First-principles data

| Compound | Space group | Method | Remark | Total magnetic moment per formula unit [μB] |
|---|---|---|---|---|
| KFeBr₃ | No. 62 | r2SCAN+U+rVV10 | - | 0.00 |
| Mn₂In₂Al | No. 64 | DFT (PBE) | another spin order may be lower | 5.2 |